DFT results

compound	symmetry	theory	remark	result
CeCuBi	F-43m	PBEsol	doubtful	volume of the conventional unit cell 289.0 Å³; number of atoms in the cell 12
MnZn	Pm-3m	PBEsol	-	volume of the conventional unit cell 25.43 Å³; number of atoms in the cell 2; volume per atom 12.71 Å³
GaTl$_{3}$Cl$_{5}$	P321, trigonal	PBE	-	volume of the conventional unit cell (18 atoms) 592.0 Å³; volume per atom 32.89 Å³
GaN$_{5}$O$_{14}$	I$\bar{4}$, tetragonal	PET-OMat-S+D3(BJ) (machine-learned potential)	-	volume of the conventional unit cell 536.1 Å³; number of formula units Z 2; volume per atom 13.40 Å³
Na2MnScO3F	R3m	r2SCAN+U	-	volume of the conventional unit cell (hexagonal axes) 289.9 Å³; number of atoms in the cell 24; volume per atom 12.08 Å³
PtO$_{2}$F	C222$_{1}$, orthorhombic	PBEsol	doubtful: two programs disagree under PBEsol	volume of the conventional unit cell 218.1 Å³; number of formula units Z 4
Bi$_{2}$GeI$_{2}$	R$\bar{3}$m, rhombohedral	optB86b-vdW	-	volume of the conventional unit cell (hexagonal axes) 552.2 Å³; number of formula units Z 3
Zn$_{4}$AuCdCa$_{2}$	Pm, monoclinic	r²SCAN	-	volume of the conventional unit cell 161.0 Å³; number of atoms in the cell 8; volume per atom 20.13 Å³
NbCu$_{3}$O$_{4}$	Cmmm, orthorhombic	r2SCAN+rVV10	-	volume of the conventional unit cell 221.6 Å³; number of formula units Z 2
VAgBaRbSe$_{4}$	I$\bar{4}$, tetragonal	PBEsol	-	volume of the conventional unit cell 460.9 Å³; number of formula units Z 2
AlPt$_{4}$Mg$_{3}$	P4/mmm, tetragonal	r²SCAN	-	volume of the conventional unit cell (Z = 1) 121.8 Å³
PdCaSrO$_{3}$	Imm2, orthorhombic	r2SCAN+rVV10	-	volume of the conventional unit cell (Z = 2) 166.9 Å³
Hf3Ru4In	R-3m	r²SCAN	-	volume of the conventional unit cell (hexagonal axes, Z = 3) 399.8 Å³
ZnMg$_{2}$O$_{3}$	P$\bar{3}$m1, trigonal	AM05+U	-	volume of the conventional unit cell 55.75 Å³; number of formula units Z 1; volume per atom 9.291 Å³
TiTaCu5Pt	Pmm2	EAM (force field)	-	volume of the conventional unit cell 107.7 Å³; number of atoms in the cell 8
Al$_{3}$GaYN$_{5}$	Imm2, orthorhombic	PBEsol	-	volume of the conventional unit cell (Z = 2) 238.6 Å³